First-principles data

PBEsol+DMFT gives the CrIr3 (111) surface [Pm-3m] (t_film = 8.7 Å) a Sommerfeld constant of 19.404 mJ/(mol K²).
PBEsol+DMFT predicts that Fe3Sn2 [R-3m] has a Sommerfeld constant of 121.45 mJ/(mol K²).
PBEsol+DMFT gives TiWCSi [R3m] (in the ZrWCSi lattice) a Sommerfeld constant of 4.988 mJ/(mol K²).
PBEsol+DMFT gives hexagonal niobium diboride (NbB2) a Sommerfeld constant of 2.565 mJ/(mol K²). Measurements on it find a Sommerfeld coefficient of 2.361 mJ/(mol K²).
PBEsol+DMFT gives a film, in (10-11) orientation, of CoNi2Al2 (around 9 Å in thickness, indices relative to the ordered structure's axes, outermost Al exchanged for Si) a Sommerfeld constant of 19.930 mJ/(mol K²).
PBEsol+DMFT predicts that HfMoSn [I4/mmm] has a Sommerfeld constant of 6.225 mJ/(mol K²).
PBEsol+DMFT predicts that Ca2Pd2CoNiP4 [C222] has a Sommerfeld constant of 27.62 mJ/(mol K²).
PBEsol+DMFT gives NbCd3 [Pm-3m] a Sommerfeld constant of 4.788 mJ/(mol K²).
PBEsol+DMFT predicts that Co2Al2Ge [P-3m1] has a Sommerfeld constant of 9.050 mJ/(mol K²).
PBEsol+DMFT gives MoIrCo6 [P4/mmm] a Sommerfeld constant of 58.400 mJ/(mol K²).
PBEsol+DMFT predicts that Pb2HfNbO6 [P4/mmm] (ordered P4/mmm structure with 67% unlike-atom pairs) has a Sommerfeld constant of 19.17 mJ/(mol K²).
PBEsol+DMFT predicts that ZrTiGaC [Pm] (m/n superlattice, m = 1, n = 1) has a Sommerfeld constant of 4.040 mJ/(mol K²).
PBEsol+DMFT gives AuPd2AgSn2 [P3m1] a Sommerfeld constant of 4.476 mJ/(mol K²).
PBEsol+DMFT predicts that ZrNbZn6 [P4/mmm] has a Sommerfeld constant of 9.824 mJ/(mol K²).
PBEsol+DMFT gives NbCo2Zn [Fm-3m] (+2.4% biaxial strain parallel to (001)) a Sommerfeld constant of 17.364 mJ/(mol K²).
PBEsol+DMFT predicts that Sc3Ag3VSe8 [R-3m] has a Sommerfeld constant of 77.67 mJ/(mol K²).
PBEsol+DMFT predicts that MgWMn2B4 [Pmmm] has a Sommerfeld constant of 20.968 mJ/(mol K²).
PBEsol+DMFT predicts that Sc5CoAg4 [P4/mmm] has a Sommerfeld constant of 23.90 mJ/(mol K²).
PBEsol+DMFT gives Co4NiAl3 [P4mm] a Sommerfeld constant of 158.32 mJ/(mol K²).
PBEsol+DMFT predicts that a film, in (100) orientation, of BaMnCoP2 (approximately 8 Å thick, with Ti on the outermost Mn sites) has a Sommerfeld constant of 27.475 mJ/(mol K²).
PBEsol+DMFT predicts that ScV2 [P6/mmm] has a Sommerfeld constant of 8.607 mJ/(mol K²).
PBEsol+DMFT predicts that Cr3Co [Pm-3n] has a Sommerfeld constant of 27.140 mJ/(mol K²).
PBEsol+DMFT gives the HfNbAu (100) surface [P4/nmm] (t_film = 6.8 Å) a Sommerfeld constant of 8.025 mJ/(mol K²).
PBEsol+DMFT predicts that Ta2VGeSi5 [C2] has a Sommerfeld constant of 11.448 mJ/(mol K²).
PBEsol+DMFT predicts that NbO (niobium monoxide) [P-6m2] has a Sommerfeld constant of 2.604 mJ/(mol K²). When NbO (ordered defect NaCl, Pm-3m) is measured, the Sommerfeld coefficient is 2.48 mJ/(mol K²).
PBEsol+DMFT predicts that La2RuSi [R3m] has a Sommerfeld constant of 7.904 mJ/(mol K²).
PBEsol+DMFT gives Ti4Zn2ON [Amm2] (1 + 1 superlattice) a Sommerfeld constant of 19.304 mJ/(mol K²).
PBEsol+DMFT gives RuCo4Ir3 [Pmmm] a Sommerfeld constant of 57.216 mJ/(mol K²).
PBEsol+DMFT predicts that V2GaC [R3m] has a Sommerfeld constant of 5.920 mJ/(mol K²).
PBEsol+DMFT gives Pt3Rh [P-6m2] a Sommerfeld constant of 20.820 mJ/(mol K²).
PBEsol+DMFT predicts that Cr4Ru [I4/m] has a Sommerfeld constant of 18.785 mJ/(mol K²).
PBEsol+DMFT gives ErZrCo2 [Fm-3m] a Sommerfeld constant of 15.368 mJ/(mol K²).